First-principles data

## thiogallate-type cadmium thioaluminate, neutral point defect V_Al, Al-rich limit
r2SCAN results
formation energy: 5.86 eV

## rhombohedral GaMo4S8, neutral point defect V_S, lattice site 3a (0 0 0.14), μ_S at the S-rich limit
r2SCAN results
formation energy: 3.37 eV

## ScZr3Zn8 [P3m1], neutral Zr vacancy (next to 1 Sc, 12 Zn and 3 Zr), 36-atom cell, from the pure elements
PBEsol results
formation energy: 1.84 eV

## B82-Zr2Al [P63/mmc], neutral Zr vacancy, site 2a at 0 0 0, Zr-rich
r2SCAN results
formation energy: 2.20 eV

## Nb5SiAs2 [C2/c], neutral As-on-Si antisite, 32-atom cell, from the pure elements
HSE06 results
remark: doubtful: it includes the strain energy of another functional's geometry
formation energy: 0.79 eV

## Cd3SnSe4 [P4/mmm], neutral Sn vacancy, 32-atom cell, from the pure elements
HSE06 results
remark: doubtful: it includes the strain energy of another functional's geometry
formation energy: 0.58 eV

## AgInMg2S4 [Cm], neutral point defect V_S (next to 1 Ag, 2 In and 1 Mg), 32-atom host supercell, chemical potentials taken from the elemental phases
PBEsol results
formation energy: 2.44 eV

## Si4Sn3 [C2/m], neutral point defect Sn_Si (site 4 of 4), 42-atom host supercell, Si-rich regime
r2SCAN+SOC results
remark: doubtful: it includes the strain energy of another functional's geometry
formation energy: -0.81 eV

## SrCa4Ag2 [P21/m], neutral Sr vacancy, 28-atom cell, from the pure elements
PBEsol results
formation energy: 1.42 eV

## ordered FeGa0.5Al0.5 [Pm-3m], neutral point defect V_Al (site 2 of 2), 32-atom host supercell, chemical potentials taken from the elemental phases
PBEsol results
formation energy: 2.54 eV

## Au2PtSc8 [C2/m], neutral point defect V_Au, Au-rich limit
r2SCAN results
formation energy: 3.09 eV

## Ni3Pt9ScTi3 [P4/mmm], neutral point defect V_Ni, Ni-rich limit
r2SCAN results
formation energy: 1.55 eV

## CdPbAs2 [I-42d], neutral Cd vacancy, 32-atom cell, from the pure elements
r2SCAN results
formation energy: 2.38 eV

## CoH6K2Mg [P-3], neutral point defect V_H, 30-atom host supercell, chemical potentials taken from the elemental phases
r2SCAN results
formation energy: 0.43 eV

## AlGeO5Y [Pbam], neutral point defect V_Al, Al-rich limit
r2SCAN results
formation energy: 13.20 eV

## CoO6RaTe [P312], neutral point defect Ra_i, 27-atom host supercell, chemical potentials taken from the elemental phases
r2SCAN results
formation energy: -3.02 eV

## Bi2InTi5 [C2/c], neutral point defect In_Bi, 32-atom host supercell, chemical potentials taken from the elemental phases
HSE06 results
remark: doubtful: it includes the strain energy of another functional's geometry
formation energy: 0.37 eV

## NbSSe7W3 [Pm], neutral point defect V_W (site 3 of 3), 24-atom host supercell, chemical potentials taken from the elemental phases
rev-vdW-DF2 results
remark: doubtful: it includes the strain energy of another functional's geometry
formation energy: 4.17 eV

## Pb5S2Se3 [C2/m], neutral Cu interstitial, 30-atom cell, from the pure elements
revTPSS results
remark: doubtful: it includes the strain energy of another functional's geometry
formation energy: 1.36 eV

## Al3MnSc3Si2 [P-62m], neutral point defect V_Mn, Mn-rich limit
r2SCAN results
formation energy: 1.25 eV

## Zr2RhNiCu2In2 [P-4m2], neutral Ni-on-Cu antisite (site 1 of 2), 32-atom cell, from the pure elements
r2SCAN results
formation energy: -0.30 eV

## Mo3B2 [P4/mbm], neutral B vacancy, B-rich
r2SCAN results
formation energy: 1.51 eV

## RuSiTa [P21/m], neutral point defect V_Ta (next to 7 Ru and 5 Si), 36-atom host supercell, chemical potentials taken from the elemental phases
optPBE-vdW results
remark: doubtful: it includes the strain energy of another functional's geometry
formation energy: 2.67 eV

## O6ThTiZr [Cm], neutral point defect V_Th, 36-atom host supercell, chemical potentials taken from the elemental phases
r2SCAN results
formation energy: 19.29 eV

## Ca2GaP3Pd7 [I-4m2], neutral point defect Pd_P (4-fold site), 26-atom host supercell, chemical potentials taken from the elemental phases
MACE-MPA-0 (machine-learned potential) results
formation energy: 2.31 eV

## ordered Mg0.5Cd0.5S [Pmc21], neutral point defect Cd_Mg, 32-atom host supercell, chemical potentials taken from the elemental phases
r2SCAN results
formation energy: 1.70 eV

## Fe2RuZr3 [P4/mmm], neutral point defect V_Ru, 24-atom host supercell, chemical potentials taken from the elemental phases
BEEF-vdW results
remark: doubtful: it includes the strain energy of another functional's geometry
formation energy: 2.03 eV

## Ba3OS2 [P-3m1], neutral point defect S_i, 24-atom host supercell, chemical potentials taken from the elemental phases
HSE06 results
remark: doubtful: it includes the strain energy of another functional's geometry
formation energy: 0.00 eV

## Ga6LaSc [P4/mmm], neutral point defect V_Sc, 32-atom host supercell, chemical potentials taken from the elemental phases
SOGGA results
remark: doubtful: it includes the strain energy of another functional's geometry
formation energy: 2.89 eV

## AgMg2Ni [P4/mmm], neutral point defect Ag_Ni, 32-atom host supercell, chemical potentials taken from the elemental phases
SevenNet-l3i5 (machine-learned potential) results
formation energy: 0.12 eV

## InAlO3 [R3], neutral Al vacancy (site 1 of 2), 40-atom cell, from the pure elements
r2SCAN-L results
remark: doubtful: it includes the strain energy of another functional's geometry
formation energy: 12.18 eV

## olivine-type Mg2Se4Sn, neutral point defect V_Se, Se-rich limit
r2SCAN results
formation energy: 1.41 eV